Simulation summary

| Crystal | Space group | Case | Functional | Grain-interior phonon thermal conductivity parallel to a at 100 nm grain size [W/(m K)] | Lattice thermal conductivity κ_L of an individual 100 nm crystallite along the b axis [W/(m K)] | Lattice contribution to the thermal conductivity along c within one grain of size 100 nm [W/(m K)] |
|---|---|---|---|---|---|---|
| CsSm2Ag3Te5 | #63 | 300 K | r²SCAN+rVV10 | 0.77 | 0.43 | 0.57 |